First-principles data

Task: estimate the r2SCAN result for orthorhombic Rb4IBr3F4 in Amm2, no. 38.
Answer: cell volume V 663.5 Å³ and number of formula units Z 2

Q: What does r2SCAN+rVV10 give for trigonal KRb2CsS4 in P31m, no. 157?
A: The unit cell volume (24 atoms) is 820.1 Å³ and the volume per atom is 34.17 Å³.

Task: estimate the PET-OMat-S (machine-learned potential) result for hexagonal Fe2Ge in P6_3/mmc, no. 194.
Answer: unit cell volume 73.31 Å³ and number of atoms in the cell 6

Q: What does HSE06 give for tetragonal OsBeSi in I4mm, no. 107?
A: The unit-cell volume is 67.30 Å³, the number of atoms in the cell is 6 and the volume per atom is 11.22 Å³.

Q: What does r2SCAN give for rhombohedral BiSr2I in R-3m, no. 166?
A: The cell volume (hexagonal axes, Z = 3) is 496.4 Å³.

Q: What does PBEsol give for SrCa2Zn2Ga7 in R-3m (remark: doubtful)?
A: The unit cell volume (hexagonal axes, Z = 3) is 698.2 Å³.

Task: estimate the PET-MAD-S 1.6+D3(BJ) (machine-learned potential) result for monoclinic InAl2Sc3N6 in Cm, no. 8.
Answer: cell volume V 251.8 Å³ and number of formula units Z 2

Task: estimate the MACE-MPA-0 (machine-learned potential) result for LaY3P4 in I4/mmm.
Answer: volume of the conventional unit cell (Z = 2) 384.6 Å³

Q: What does HSE06 give for orthorhombic Al2InBaGe in Imm2, no. 44?
A: The unit cell volume is 248.9 Å³ and the number of atoms in the cell is 10.

Task: estimate the PET-OMAD-S (machine-learned potential) result for monoclinic In2LuTe2S2 in Cm, no. 8.
Answer: volume of the conventional unit cell 373.3 Å³ and number of formula units Z 2

Task: estimate the PET-OMAD-S+D3(BJ) (machine-learned potential) result for SrMgO2 in P4/mmm.
Answer: cell volume V 53.68 Å³, number of formula units Z 1 and volume per atom 13.42 Å³

Task: estimate the PET-OMat-S (machine-learned potential) result for tetragonal MnPt4Fe5 in P4/mmm, no. 123.
Answer: unit cell volume (Z = 1) 134.4 Å³